DFT results

Calculations on Pt2GeSi (Fm-3m) with MACE-MPA-0 (machine-learned potential) yield a cell volume of 246.0 Å³ and a number of atoms in the cell of 16.

Calculations on B2 RuTa (Pm-3m) with DFT-LDA yield a cell volume (2 atoms) of 30.46 Å³ and a volume per atom of 15.23 Å³.

With HSE06+D3(BJ), we obtain for ZrTiS4 (C2/m) a cell volume of 235.9 Å³ and a number of formula units Z of 2.

With DFT (PBEsol), we obtain for In2AlSb3 (P-3m1) a cell volume (Z = 1) of 156.2 Å³.

With PET-OMAD-S (machine-learned potential), we obtain for La2IrPd (P4/mmm) a cell volume of 92.24 Å³ and a number of formula units Z of 1.

With r2SCAN+rVV10, we obtain for RbPbSb (P6_3mc) a cell volume (Z = 2) of 238.1 Å³ and a volume per atom of 39.69 Å³.

With HSE06+D3, we obtain for AuCN (R3m) a cell volume (hexagonal axes, 9 atoms) of 186.7 Å³.

Calculations on MgHg2S3 (Imm2) with r2SCAN+rVV10 yield a cell volume (Z = 2) of 293.6 Å³.

With MACE-MPA-0 (machine-learned potential), we obtain for Pt (Fm-3m) a cell volume of 62.88 Å³ and a number of atoms in the cell of 4.

Calculations on Ti3C (P-3m1) with DFT (PBE) yield a cell volume (4 atoms) of 57.60 Å³.

Calculations on SmBe2ScS5 (Cmc2_1) with r2SCAN+rVV10 yield a cell volume (Z = 4) of 659.9 Å³.

With DFT (PBE), we obtain for Cd4SSeTe2 (P3m1) a cell volume (8 atoms) of 256.3 Å³ and a volume per atom of 32.04 Å³.

With r2SCAN+D3(BJ), we obtain for SiNH6F (R3m) a cell volume (hexagonal axes) of 262.6 Å³, a number of atoms in the cell of 27 and a volume per atom of 9.725 Å³.

Calculations on Ta9C3P2S3 (P3m1) with r2SCAN+rVV10 yield a cell volume of 254.5 Å³ and a number of atoms in the cell of 17.

With DFT-LDA, we obtain for FeNi2 (I4/mmm) a cell volume (6 atoms) of 61.38 Å³.

With DFT (r2SCAN), we obtain for Al4SnC4 (P6_3mc) a cell volume of 224.5 Å³ and a number of atoms in the cell of 18.